Calculated properties

LuRu (space group Pm-3m, no. 221), double counting: fixed, kelvin: 600 | PBEsol+DMFT at 600 K with a fixed double counting | magnetic-ion contribution to the states at the poorer edge of the DMFT gap (0 if there is no gap or a wide band sets it) 0.00 %
Fe5Pt3 (space group Cmmm) | r²SCAN+DMFT at 600 K with a fixed double counting | magnetic-ion contribution to the states at the poorer edge of the DMFT gap (0 if there is no gap or a wide band sets it) 0.00 % | DMFT lasting moment m averaged over the Fe sites 2.25 Bohr magnetons
delta-MoN (space group P6_3mc, no. 186) | PBEsol+DMFT at 600 K | magnetic-ion contribution to the states at the poorer edge of the DMFT gap (0 if there is no gap or a wide band sets it) 0.00 %
β-Mn2V2O7 (space group C2/m, no. 12) | r²SCAN+DMFT at 600 K | magnetic-ion contribution to the states at the poorer edge of the DMFT gap (0 if there is no gap or a wide band sets it) 2 %
Ca2YFe6As6 (space group I4/mmm), double counting: fixed, bands: pbesol, kelvin: 600 | PBEsol+DMFT at 600 K with a fixed double counting | magnetic-ion contribution to the states at the poorer edge of the DMFT gap (0 if there is no gap or a wide band sets it) 0.00 %
FeRh2Al3 (space group P4/mmm), double counting: fixed, bands: r2scan, kelvin: 600 | r²SCAN+DMFT at 600 K with a fixed double counting | magnetic-ion contribution to the states at the poorer edge of the DMFT gap (0 if there is no gap or a wide band sets it) 0.00 %
LuZrMnB6 (space group Pmma, no. 51) | PBEsol+DMFT at 600 K with a fixed double counting | magnetic-ion contribution to the states at the poorer edge of the DMFT gap (0 if there is no gap or a wide band sets it) 0.00 % | DMFT lasting moment m averaged over the Mn sites 0.20 Bohr magnetons
Co4Ni (space group R-3m, no. 166), double counting: fixed, bands: pbesol, kelvin: 600 | PBEsol+DMFT at 600 K with a fixed double counting | magnetic-ion contribution to the states at the poorer edge of the DMFT gap (0 if there is no gap or a wide band sets it) 0.00 %
CsCrV2O7 (space group P2/c, no. 13) | r²SCAN+DMFT at 600 K | magnetic-ion contribution to the states at the poorer edge of the DMFT gap (0 if there is no gap or a wide band sets it) 4 %
Mn2ZnC (space group R-3m, no. 166) | PBEsol+DMFT at 600 K with a fixed double counting | magnetic-ion contribution to the states at the poorer edge of the DMFT gap (0 if there is no gap or a wide band sets it) 0.00 %
Y6Ir5 (space group Immm, no. 71) | r²SCAN+DMFT at 600 K with a fixed double counting | magnetic-ion contribution to the states at the poorer edge of the DMFT gap (0 if there is no gap or a wide band sets it) 0.00 %
D019 Mn3Ga | r²SCAN+DMFT at 600 K with a fixed double counting | magnetic-ion contribution to the states at the poorer edge of the DMFT gap (0 if there is no gap or a wide band sets it) 0.00 %
MnGa2S4 (space group I-4, no. 82) | r²SCAN+DMFT at 600 K | magnetic-ion contribution to the states at the poorer edge of the DMFT gap (0 if there is no gap or a wide band sets it) 22 %
ThCr2Si2-type BaCo2As2 (space group I4/mmm), double counting: fixed, bands: r2scan, kelvin: 600 | r²SCAN+DMFT at 600 K with a fixed double counting | magnetic-ion contribution to the states at the poorer edge of the DMFT gap (0 if there is no gap or a wide band sets it) 0.00 %
Zr4Fe4Ge7 (space group I4/mmm, no. 139), double counting: fixed, kelvin: 600 | PBEsol+DMFT at 600 K with a fixed double counting | magnetic-ion contribution to the states at the poorer edge of the DMFT gap (0 if there is no gap or a wide band sets it) 0.00 %
MnSb2O6 (space group P321, no. 150) | PBEsol+DMFT at 600 K | magnetic-ion contribution to the states at the poorer edge of the DMFT gap (0 if there is no gap or a wide band sets it) 0.00 %